DFT results

MoAs2 (C2/m, no. 12) (under biaxial strain of +2.4% in the (001) plane) was studied in r²SCAN, where its maximum distance from As to its first-shell neighbors equals 3.009 Å and its strain along the (001) plane normal equals -1.464 %.

Within r²SCAN, In2Ga3As5 (Imm2) (+3% biaxial strain in the (001) plane) is found to have a maximum distance from As to its first-shell neighbors of 2.669 Å and a strain along the (001) plane normal of -2.961 %.